Calculated properties

Compound; Space group; Method; Remark; Result
Ni7B3; #186; DFT-r2SCAN; -; "cell volume V 178.8 Å³; number of atoms in the cell 20"
BaNiRuGe2; I-4m2; SevenNet-0 (machine-learned potential); doubtful: it relaxed to a cell whose proportions differ from the given one's by over 8%; "cell volume V 212.0 Å³; number of atoms in the cell 10; volume per atom 21.20 Å³"
Sc6FeTe2; #189; SevenNet-l3i5 (machine-learned potential); -; "cell volume V 196.2 Å³; number of atoms in the cell 9"
ZrTiSi4; F222; DFT-PBE; -; "cell volume V 372.0 Å³; number of formula units Z 4"
NiAs-type CrSb; P63/mmc; SevenNet-l3i5 (machine-learned potential); -; cell volume V (4 atoms) 81.94 Å³
CeOs2Si2; #139; DFT-r2SCAN; -; cell volume V (10 atoms) 172.4 Å³
ScHO2; #36; r²SCAN+rVV10; -; "cell volume V 167.5 Å³; number of atoms in the cell 16"
SnPbSi4Ge6; #5; DFT-PBEsol; -; cell volume V (Z = 2) 571.3 Å³
grumiplucite (HgBi2S4); -; DFT-r2SCAN; -; "cell volume V 734.8 Å³; number of atoms in the cell 28"
BiGeS4; #2; r²SCAN+rVV10; -; cell volume V (24 atoms) 603.6 Å³
tiemannite (mercuric selenide); -; r²SCAN0; -; cell volume V (Z = 4) 231.2 Å³
Na2NiCrF7; Imma; r²SCAN+U; -; cell volume V (44 atoms) 541.2 Å³
rock salt rubidium iodide; -; PET-OMAD-S (machine-learned potential); -; cell volume V (8 atoms) 388.2 Å³
NiAl2; #225; DFT (LDA); -; cell volume V (12 atoms) 173.7 Å³
C12H8N4Nd2O14; #15; r²SCAN+rVV10; -; "cell volume V 1838 Å³; number of atoms in the cell 160"
CsMgCuSe2; #67; DFT-HSE06; -; cell volume V (20 atoms) 591.9 Å³